Simulation summary

| formula | space group | case | functional | remark | computed E$_g$ [eV] |
|---|---|---|---|---|---|
| Cu$_4$Te$_4$Ti | I$\bar{4}$2m | - | r²SCAN | - | 1.07 |
| Rh$_3$SrZn$_2$ | P6/mmm | - | r²SCAN | - | 0.00 |
| HfTaGeAs3 | Pmm2 | - | GGA-PBEsol | - | 0.00 |
| ScSi$_2$ | Fm$\bar{3}$m | - | r²SCAN-L | - | 0.00 |
| Co$_2$PtV | P4/mmm | - | r²SCAN | - | 0.00 |
| Sr$_2$Cr$_{0.5}$Al$_{0.5}$TaO$_6$ | Fm$\bar{3}$m | random alloy | HSE | The cell didn't keep the structure that is given, since the atoms of one kind of site moved 0.14 Å together, so its values are those of a distorted form | 4.30 |
| CaGeO | P4/nmm | - | HISS | - | 0.00 |
| CoO$_{11}$P$_4$ | P2$_1$/c | - | HSE | - | 4.94 |
| Lu$_2$O$_2$Sb | I4/mmm | - | SOGGA | - | 0.00 |
| AlAs$_2$Bi$_2$Ga$_3$ | Pmm2 | on the lattice of Ga3AlAs2Sb2 | r²SCAN | - | 0.00 |
| CsSe$_3$TmZn | Cmcm | - | HSE | 4f levels left out | 3.07 |
| Na3Tl3PbCl8 | R-3m | - | HSE | - | 3.81 |
| Be$_6$C$_2$MgN$_2$ | I4/mmm | - | HSE | - | 2.67 |
| CdMg$_2$Se$_4$Zn | I$\bar{4}$2m | - | HSE | - | 2.65 |
| AuBa$_2$Sn | P4/mmm | - | r²SCAN | - | 0.00 |
| Al$_6$Cd$_4$O$_{12}$Po | I$\bar{4}$3m | - | HSE | - | 3.32 |